Compound  Space group  Theory  Result
LiMgIn2  Pmm2  DFT (r2SCAN)  unit-cell volume 85.48 Å³; number of formula units Z 1; volume per atom 21.37 Å³
Zr5Cu2Al  I4/mmm  DFT (r2SCAN)  unit cell volume 304.8 Å³; number of atoms in the cell 16
AuSn3  Fm-3m  DFT (PBE)  cell volume 400.4 Å³; number of atoms in the cell 16
Na2HgSnSSe3  Cm  DFT (LDA)  unit cell volume (Z = 2) 412.0 Å³